Calculations on tetragonal FeNi4 (I4/m) with SevenNet-0 (machine-learned potential) yield a volume of the unit cell (Z = 2) of 109.2 Å³ and a volume per atom of 10.92 Å³.